Calculated properties

We ran optB88-vdW on FeNa2Br4 [Cmmm] (remark: other calculations of this phase find no net moment) and found that its magnetic moment is 4.00 μB per formula unit.

We ran r²SCANh on Cd4HgTe5 [I-4] and found that its magnetic moment is 0.00 μB per formula unit.

When Rb2Te [P-1] is calculated with r²SCAN+rVV10, the magnetic moment is 0.00 μB per formula unit.

When Ni9Hf5Si4P3 [P-6] is calculated with DFT-PBE, the magnetic moment is 0.00 μB per formula unit.

When VMnSe4 [P2/m] is calculated with rVV10, the magnetic moment is 4.12 μB per formula unit.

When calcite-type FeBO3 is calculated with PBE0 (remark: in its own antiferromagnetic order), the magnetic moment is 0.00 μB per formula unit.

We ran DFT-r2SCAN on BeMnTa [Amm2] and found that its magnetic moment is 0.00 μB per formula unit.

When In8Ga24BiP31 [R3m] is calculated with r²SCANh, the magnetic moment is 0.00 μB per formula unit.

When RuCoNiCu2Al5 [Amm2] is calculated with optB88-vdW, the magnetic moment is 0.09 μB per formula unit.

We ran DFT-r2SCAN on InZrLi2 [Fm-3m] and found that its magnetic moment is 0.00 μB per formula unit.

When HfTe [P4/nmm] is calculated with r²SCAN+rVV10, the magnetic moment is 0.00 μB per formula unit.

We ran r²SCAN+rVV10 on CoB2O3F2 [Cm] and found that its magnetic moment is 0.00 μB per formula unit.